[r²SCAN] Nb4 O1 [I4/mmm, #139]: unit cell volume (10 atoms) = 154.3 Å³, volume per atom = 15.43 Å³
[r2SCAN+rVV10] cadmium dolomite (MgCd(CO3)2): unit cell volume (hexagonal axes) = 304.2 Å³, number of atoms in the cell = 30, volume per atom = 10.14 Å³
[GGA-PBE] K2ClBr [R-3m]: unit cell volume (hexagonal axes) = 421.0 Å³, number of atoms in the cell = 12
[r²SCAN] Bi1 Fe1 O3 [Pcca, #54]: unit cell volume = 285.6 Å³, number of atoms in the cell = 20, volume per atom = 14.28 Å³
[r2SCAN+rVV10] Al6 Ga1 Sb7 [I-4m2, #119]: unit cell volume (28 atoms) = 814.5 Å³, volume per atom = 29.09 Å³
[r²SCAN] YCoBN [P4/nmm]: unit cell volume = 89.52 Å³, number of atoms in the cell = 8
[HSE] Ca2Pt3Si [R-3m]: unit cell volume (hexagonal axes) = 323.4 Å³, number of atoms in the cell = 18
[GGA-PBE] ordered Mg0.75Zn0.25Se [Cm, #8]: unit cell volume = 417.3 Å³, number of atoms in the cell = 16
[r²SCAN] Zr3Mo2Si3 [P63/mcm]: unit cell volume (16 atoms) = 271.7 Å³
[SevenNet-l3i5 (machine-learned potential)] Co4 Mo1 Zr1 [F-43m, #216]: unit cell volume (Z = 4) = 310.1 Å³
[HISS] In4 Mo1 [Im-3m, #229]: unit cell volume = 252.5 Å³, number of atoms in the cell = 10
[vdW-DF2] Ge1 K2 Mg1 S4 [I-42m, #121]: unit cell volume = 411.6 Å³, number of formula units Z = 2
[r²SCAN] Cd1 In1 P1 Te1 [R3m, #160]: unit cell volume (hexagonal axes) = 360.2 Å³, number of formula units Z = 3
[PET-OMat-S (machine-learned potential)] C1 N4 V5 [I4/m, #87]: unit cell volume = 176.5 Å³, number of atoms in the cell = 20, volume per atom = 8.823 Å³
[r²SCAN] As1 Mg2 Pd5 [Pbam, #55]: unit cell volume = 242.2 Å³, number of formula units Z = 2
[r2SCAN+U] FeSbO4 [P-421m]: unit cell volume = 133.1 Å³, number of formula units Z = 2
[r2SCAN+D3] graphite (C) [P63/mmc, #194]: unit cell volume = 35.16 Å³, number of atoms in the cell = 4
[r²SCAN] ThTe2Se [P21/m]: unit cell volume (8 atoms) = 271.5 Å³
[HSEsol] Cl1 Ra2 Sb1 [Fm-3m, #225]: unit cell volume (Z = 4) = 579.2 Å³, volume per atom = 36.20 Å³
[GGA-PBEsol] Fe1 S4 Ti4 [I4/m, #87]: unit cell volume = 272.1 Å³, number of formula units Z = 2, volume per atom = 15.12 Å³
[r²SCAN] C1 Se1 Y2 [P63/mmc, #194]: unit cell volume (8 atoms) = 162.7 Å³
[TM] Sn1 Zn1 [C2/m, #12]: unit cell volume (4 atoms) = 82.21 Å³
[r²SCAN] Ruddlesden–Popper Ba3Zr2O7: unit cell volume = 386.2 Å³, number of atoms in the cell = 24, volume per atom = 16.09 Å³
[r2SCANh] Ba1 La1 O32 Rb31 Ti7 [P1, #1]: unit cell volume = 1564 Å³, number of formula units Z = 1, volume per atom = 21.72 Å³